Calculated properties

Compound & Symmetry & Theory & Result \\
\hline
PdTeI$_{2}$ & No. 11 & PBEsol+DMFT & electronic heat capacity coefficient γ 0.620 mJ/(mol K²) \\
AuSn$_{4}$ co-doped with Co (1 of 4 Au sites) and Pb (2 of 16 Sn sites) & - & DFT-r2SCAN & volume change on forming from the elements -1.72 %; heat of formation -0.0534 eV/atom; energy above competing phases 0.0250 eV/atom \\
ZrNiSi & No. 189 & PBEsol+DMFT & electronic heat capacity coefficient γ 4.824 mJ/(mol K²) \\
Ta3MoC4 & Pmmm & PBEsol+DMFT & electronic heat capacity coefficient γ 8.176 mJ/(mol K²) \\